Calculated properties

Within r2SCAN, LaMg2PtGe (I4mm) is found to have a 5d orbital population per La atom (occupied states) of 2.1, a La 5d-band center vs. E_F (occupied states) of -2.34 eV, a 4f orbital population per La atom (occupied states) of 0.2, a La 4f-band center vs. E_F (occupied states) of -1.63 eV, a 5d orbital population per Pt atom (occupied states) of 9.3 and a Pt 5d-band center vs. E_F (occupied states) of -3.24 eV.
Within HSE06, substitutional Mn on the Mg site in magnesium oxide (MgO) (Fm-3m) is found to have a (+2/+1) CTL above the VBM of 1.56 eV, a (+2/+1) CTL below the CBM of 4.98 eV, a (+1/0) CTL above the VBM of 2.57 eV and a (+1/0) CTL below the CBM of 3.97 eV.
Ce on Sr's site in Sr2CuO2Br (R-3m) was studied in r²SCAN with HSE06 band edges, where its ZPL energy for electron capture by the +2 charge state equals 3.12 eV, its d_FC (electron capture, initial charge state +2) equals 0.66 eV, its mean phonon energy E_ph for capture of an electron by the +2 charge state equals 55 meV and its luminescence band maximum for radiative capture of an electron by the defect with charge +2 equals 2.46 eV.
Within PBEsol, yttrium tantalate (YTaO4) (I4_1md) is found to have an elastic stiffness constant C13 of 123.8 GPa, an elastic stiffness constant C33 of 401.9 GPa, an elastic stiffness constant C44 of 78.01 GPa, a Poisson's ratio (Voigt–Reuss–Hill average) of 0.351, a v_L (polycrystal) of 6.226 km s⁻¹ and a S-wave velocity of the polycrystalline material of 2.980 km s⁻¹.
Within HSE06, the (10-11) surface of Y3Pd3Ag2 (P63/mcm) (11.0 Å film) is found to have an average DOS within approximately ±0.2 eV of the Fermi level of 0.474 states/eV per atom.
Pd(SeO3)2 (P2_1/c) was studied in r2SCAN, where its palladium phonon band centre equals 268 cm^-1, its selenium phonon band centre equals 240 cm^-1 and its oxygen phonon band centre equals 461 cm^-1.
LiC12 (P6/mmm) was studied in r²SCAN+rVV10, where its shear modulus of elasticity equals 116 GPa, its Young's modulus equals 284 GPa, its Poisson's ratio equals 0.22, its mass density equals 2.28 g/cm³, its bulk modulus equals 61.5 GPa and its Ranganathan–Ostoja-Starzewski anisotropy index equals 118.
Sc4AgZn3 (R-3m) was studied in r2SCAN, where its ε_2 at 0.5 eV excluding the intraband (Drude) term equals 25, its ε_2 at 0.75 eV excluding the intraband (Drude) term equals 8.0, its ε_2 at 1 eV excluding the intraband (Drude) term equals 7.1, its ε_2 at 1.25 eV excluding the intraband (Drude) term equals 14, its ε_2 at 1.5 eV excluding the intraband (Drude) term equals 16 and its ε_2 at 2 eV excluding the intraband (Drude) term equals 13.
C16H10CdCl2N10S2 (P-1) was studied in r²SCAN+rVV10, where its stiffness coefficient c11 equals 21.7 GPa, its stiffness coefficient c12 equals 10.2 GPa, its stiffness coefficient c13 equals 9.7 GPa, its stiffness coefficient c22 equals 12.0 GPa, its stiffness coefficient c23 equals 7.0 GPa and its stiffness coefficient c33 equals 53.6 GPa.
Within PBEsol+D3, calcium trisulfide (CaS3) (Aea2) is found to have a lowest zone-center optical phonon frequency (negative if imaginary) of -52.65 cm^-1.
Ge–Sb–Te glass (32 at.% Ge, 33 at.% Sb and 35 at.% Te) was studied in r²SCAN+rVV10 (remark: a learned potential made the glass), where its harmonic c_V at 500 K equals 0.228 J/(g K) and its harmonic c_V at 600 K equals 0.229 J/(g K).
alpha-Ta2C (P-3m1) (+1.6% biaxial strain in the (11-20) plane) was studied in r2SCAN, where its lowest zone-center optical phonon frequency (negative if imaginary) equals 111.2 cm^-1.
ZrVSn (P4/nmm) was studied in r2SCAN, where its ħω_p equals 2.81 eV, its √⟨v_F²⟩ equals 3.50 ×10⁵ m/s, its product of resistivity and mean free path equals 23.0 ×10⁻¹⁶ Ω m², its min. plasma freq. equals 1.82 eV, its highest plasma frequency ω_p in any direction equals 3.19 eV and its resistivity scaling figure of merit ρλ for the best axis equals 18.0 ×10⁻¹⁶ Ω m².
RbTl2WCl8 (P2/m) was studied in r²SCAN+U+rVV10 shifted to the HSE06 gap, where its n_∞ equals 2.24, its electronic part of the relative permittivity (ε_el) equals 5.03, its real refractive index (589 nm) equals 1.90, its birefringence in the long-wavelength limit equals 0.479, its Δn at 589 nm equals 0.304 and its threshold energy for direct absorption of 1 per micrometer equals 1.33 eV.
Within r²SCAN with spin–orbit coupling, CaLuAgS3 (C2/m) is found to have a spin splitting of the valence band of 0.00 meV, a coefficient α of the SOC-induced valence-band spin splitting of 0.00 eV Å, a SOC-induced conduction-band spin splitting of 0.00 meV and a conduction-band spin-splitting coefficient α of 0.00 eV Å.
GeSbS (C2/m) was studied in r²SCAN+rVV10, where its density of states at the Fermi energy equals 0.17 per eV per atom.
germanium monosulfide (GeS) (P2_12_12_1) was studied in r2SCAN, where its electron effective mass m* equals 0.36 m_0.
Within PBEsol, VRuNiPt (Pmmm) is found to have a V/N of 12.8 A^3/atom.
Within r²SCAN+rVV10, Sr3CaTe4 (Cmmm) (at 600 K) is found to have a frequency at 50% cumulative lattice thermal conductivity for 100 nm grains of 57 cm^-1 and a frequency at 90% cumulative lattice thermal conductivity for 100 nm grains of 93 cm^-1.
Sr2Fe3O3Se2 (Pbam) was studied in r2SCAN, where its 3d orbital population per Fe atom (occupied states) equals 6.3, its occupied Fe 3d band centre relative to the VBM equals -3.15 eV, its 2p orbital population per O atom (occupied states) equals 5.3, its occupied O 2p band centre relative to the VBM equals -4.56 eV, its 4p orbital population per Se atom (occupied states) equals 5.2 and its occupied Se 4p band centre relative to the VBM equals -3.46 eV.
Within r²SCAN with HSE06 band edges, substitutional Li on the Sr site in Sr2Hf3O8 (C2/m) is found to have an emission FWHM at room temperature for electron capture in charge state 0 of 0.70 eV.
Sc2Te5O13 (P-1) was studied in r²SCAN+rVV10, where its stiffness coefficient c44 equals 30.7 GPa, its stiffness coefficient c55 equals 47.1 GPa, its stiffness coefficient c66 equals 34.0 GPa, its stiffness coefficient c14 equals 5.0 GPa, its stiffness coefficient c15 equals -7.5 GPa and its stiffness coefficient c16 equals -8.0 GPa.
Within r²SCAN+rVV10, indium(III) telluride (In2Te3) (C2/m) is found to have a nearest-neighbour bond length d(In–Te) of 2.80 Å.
RaIrF6 (R-3m) was studied in HSE06, where its computed band gap E_g equals 2.14 eV.
a cubic lithium sulfide (110)/rhombohedral CaSnF6(01-12) junction was studied in r²SCAN+rVV10, where its work of separation W_sep equals 0.80 J/m^2, its shortest nearest-neighbour distance across the interface equals 1.94 Å and its interfacial dipole equals 0.15 eV.
P41212 MgAs4(100) on P-4m2 CdZnTe2(100) [zincblende (110)] was studied in r²SCAN+rVV10, where its work of separation W_sep equals 0.27 J/m^2, its shortest nearest-neighbour distance across the interface equals 2.68 Å and its interfacial dipole equals -0.40 eV.
SrAl2S4 (Cccm) was studied in PET-OMat-S (machine-learned potential), where its formation energy from the elements equals -1.47 eV per atom.
CaMg2MnS4 (I4/mmm) (for T = 300 K) was studied in r2SCAN, where its cubic-to-harmonic force ratio in percent at classical thermal displacements equals 19, its percent of heat-carrying phonon scattering due to four-phonon processes equals 25 and its percentage contribution of tunneling to thermal conductivity equals 15.
Na2Li3FeO4 (Pnnm) was studied in r²SCAN+U, where its RMS atomic displacement (Na, a axis, 298 K) equals 0.096 Å, its root-mean-square displacement of sodium atoms along b at 298 K equals 0.126 Å, its rms displacement of Na along c at 298 K equals 0.136 Å, its RMS atomic displacement (Li, a axis, 298 K) equals 0.108 Å, its root-mean-square displacement of lithium atoms along b at 298 K equals 0.107 Å and its rms displacement of Li along c at 298 K equals 0.101 Å.
Ca3Ag4Sn2 (C2/m) was studied in r2SCAN, where its ε′(633 nm) equals -3.6 and its imaginary part of the dielectric constant at a wavelength of 633 nm equals 19.
Rb2NaRhF6 (Fm-3m) was studied in PBEsol, where its lowest zone-center optical phonon frequency (negative if imaginary) equals 66.22 cm^-1.
Within r²SCAN+rVV10, K3Sm3ThSe8 (R-3m) is found to have an electron DOS effective mass of 0.66 m_0, a N_c at room temperature of 1.4e+19 per cm³, an energy of the next conduction band above the lowest one of 0.11 eV, a m_h of 0.99 m_0, a hole DOS mass m_dh of 2.0 m_0 and a N_v at room temperature of 7.3e+19 per cm³.